La2Mg4IrAu (Amm2, No. 38); DFT (r2SCAN); ρλ figure of merit along the worst transport axis: 54.4 ×10⁻¹⁶ Ω m²
SbNO (Cc, No. 9), -0.5% biaxial strain parallel to (001); MS2; volume: 19.8 Å^3/atom
ScCd2Sn (P4/mmm, No. 123); DFT (r2SCAN); unscreened free-electron (Drude) plasma energy: 5.29 eV; lowest principal unscreened plasma frequency: 4.77 eV; lowest plasmon energy ħω_pl: 12.18 eV; −Re(ε)/Im(ε) at a wavelength of 633 nm: 0.46; opaque-surface solar absorptance α_sol: 36 %; visible light transmission (VLT) through a 10 nm film: 20 %
V3AsO9 (Cc, No. 9); DFT (r2SCAN); heat of formation: -2.22 eV per atom
NaZr2AsTe2 (R-3m, No. 166); r2SCAN+rVV10; Zr 4d orbital occupancy per atom: 3.1; occupied Zr 4d band center relative to the Fermi level: -3.01 eV; As 4s orbital occupancy per atom: 1.5; occupied As 4s band center relative to the Fermi level: -11.98 eV; As 4p orbital occupancy per atom: 3.8; occupied As 4p band center relative to the Fermi level: -4.12 eV
antiperovskite La3InN (Pm-3m, No. 221); r2SCAN+rVV10; Fermi-level DOS projected onto La 5d orbitals (per eV per La atom): 0.59; Fermi-level DOS projected onto La 4f orbitals (per eV per La atom): 0.055; Fermi-level DOS projected onto In 5s orbitals (per eV per In atom): 0.002; Fermi-level DOS projected onto In 5p orbitals (per eV per In atom): 0.16; Fermi-level DOS projected onto N 2p orbitals (per eV per N atom): 0.036
YMg4Rh (Pmma); DFT (r2SCAN); ρλ figure of merit along the worst transport axis: 29.4 ×10⁻¹⁶ Ω m²
K2Al(SO4)F3 (Pbcn), at 300 K; DFT (r2SCAN); κL along a in a single 100 nm grain: 0.65 W/mK; κL along b in a single 100 nm grain: 0.67 W/mK; κL along c in a single 100 nm grain: 1.9 W/mK